compound; symmetry; functional; result
Al2SSe2; P-3m1; r2SCAN+D3(BJ); "unit cell volume (Z = 1) 102.6 Å³; volume per atom 20.52 Å³"
Zn4HfGeO8; C2/m; SevenNet-l3i5+D3(BJ) (machine-learned potential); unit-cell volume (Z = 2) 317.5 Å³